CaZn in Pm-3m, no. 221
functional: PBEsol
conventional cell volume: 47.09 Å³
number of atoms in the cell: 2
volume per atom: 23.54 Å³

HfTi₂Mo₃Si₁₂ in C222, no. 21
functional: r2SCAN
volume of the conventional unit cell: 501.1 Å³
number of atoms in the cell: 36

Mo₃RuIrPt in Amm2, no. 38
functional: PET-OMAD-S (machine-learned potential)
volume of the unit cell: 351.0 Å³
number of atoms in the cell: 24

LiAg3Hg2Ge2Te8 in P-4
functional: r²SCAN+rVV10
unit cell volume (Z = 1): 501.8 Å³

Ge5Si3 in Amm2
functional: HSE06
volume of the conventional unit cell: 348.4 Å³
number of formula units Z: 2
volume per atom: 21.77 Å³

Al6N3As2Bi in Cm
functional: PET-MAD-S 1.6 (machine-learned potential)
unit cell volume: 414.8 Å³
number of atoms in the cell: 24

Ba2OsInO6 in Fm-3m
functional: PBEsol
remark: not the ground state
conventional cell volume: 550.5 Å³
number of atoms in the cell: 40

B20 PtAl in P213
functional: PBEsol+SOC
unit cell volume: 115.1 Å³
number of atoms in the cell: 8

Ta3Cu2Al3 in P3m1
functional: PBEsol
conventional cell volume: 129.7 Å³
number of atoms in the cell: 8
volume per atom: 16.21 Å³

CH₂N₄ in P1, no. 1
functional: r²SCAN+D3(BJ)
unit cell volume: 71.38 Å³
number of formula units Z: 1

K₅Sr₃Nb₄Mo₄O₂₄ in C2, no. 5
functional: r2SCAN
cell volume (Z = 2): 1008 Å³

Ti₆Si₂B in P-62m, no. 189
functional: r2SCAN
unit-cell volume (9 atoms): 131.2 Å³

K₂TaSbO₆ in Fm-3m, no. 225
functional: MACE-MPA-0 (machine-learned potential)
unit cell volume (40 atoms): 521.5 Å³
volume per atom: 13.04 Å³

CuNb₂O₆ in P4₂/mnm, no. 136
functional: HSE06
volume of the conventional unit cell (Z = 2): 204.4 Å³

Mo₃S₅Te in Cm, no. 8
functional: r²SCAN+D3(BJ)
unit cell volume (Z = 2): 347.5 Å³

Ag₄Sn₂S₂Te₃Se in P1, no. 1
functional: HISS
cell volume: 350.6 Å³
number of atoms in the cell: 12

K₅H₄F in R-3m, no. 166
functional: vdW-DF3-opt2
cell volume V (hexagonal axes): 634.7 Å³
number of atoms in the cell: 30

Co₂PdNi in P-6m2, no. 187
functional: SevenNet-0 (machine-learned potential)
unit cell volume: 49.57 Å³
number of atoms in the cell: 4

Ga3PSb2 in Imm2
functional: MACE-MPA-0 (machine-learned potential)
unit cell volume: 316.0 Å³
number of formula units Z: 2
volume per atom: 26.33 Å³

BiScTe₃ in Fddd, no. 70
functional: r²SCAN+rVV10
cell volume V (80 atoms): 2701 Å³
volume per atom: 33.76 Å³

VSnIrS₆ in Cm, no. 8
functional: r²SCAN+D3(BJ)
volume of the unit cell: 350.4 Å³
number of atoms in the cell: 18

BNO4 in P21/c
functional: r²SCAN+rVV10
volume of the conventional unit cell (Z = 12): 851.8 Å³

Zr₂Pt₂InSb in P-4m2, no. 115
functional: r2SCAN
unit cell volume (Z = 1): 130.0 Å³
volume per atom: 21.66 Å³

Mo2RhCo in Pmmm
functional: PBEsol
cell volume V: 53.71 Å³
number of formula units Z: 1

RhGa3 in Pm-3m
functional: LDA
unit cell volume (Z = 1): 57.47 Å³

Ta₂NbGe₆ in C222, no. 21
functional: PBEsol
unit cell volume (Z = 2): 285.1 Å³
volume per atom: 15.84 Å³

Cs₂Rb₂AuI₃ in Cmmm, no. 65
functional: rMS-RPBEl
conventional cell volume (16 atoms): 981.2 Å³

HgMn₆S₇ in I-4m2, no. 119
functional: PBEsol
conventional cell volume (Z = 2): 602.1 Å³

B2 ScAu
functional: r²SCAN+D4
volume of the conventional unit cell (2 atoms): 38.36 Å³
volume per atom: 19.18 Å³

orthorhombic BaSi2 in Pnma
functional: r2SCAN
unit-cell volume (24 atoms): 707.5 Å³

C15 TaV₂
functional: r²SCAN+rVV10
unit-cell volume (24 atoms): 355.2 Å³

BaSr2Co3O6 in C2
functional: LDA
conventional cell volume: 343.6 Å³
number of formula units Z: 2
volume per atom: 14.32 Å³